Calculated properties

MnFe2IrO6 [I2_12_12_1] by r²SCAN+U → magnetic moment per formula unit 1.0 μB
La2MgTiO6 [P2_1/c] by HSE06 hybrid DFT → magnetic moment 0.00 μB/formula unit
Be3N2 [Cmc2_1] by r2SCAN meta-GGA → total magnetization 0.00 μB per formula unit
CoAgCuAl [I-4m2] by DFT (PBEsol) → net moment m per formula unit 0.00 μB